SevenNet-l3i5 (machine-learned potential) predicts that HfSrSb in I4/mmm has a unit cell volume (Z = 4) of 351.3 Å³ and a volume per atom of 29.27 Å³.
r2SCAN gives In2Ta3S6 in R32 a unit cell volume (hexagonal axes, 33 atoms) of 740.4 Å³.